monoclinic Ti₄Si₃Ge (space group P2/m, No. 10) by PBEsol -> unit cell volume 116.7 Å³, number of formula units Z 1
tetragonal SrCu₂O₂ (space group I4₁/amd, No. 141) by MACE-MPA-0 (machine-learned potential) -> unit cell volume 301.5 Å³, number of atoms in the cell 20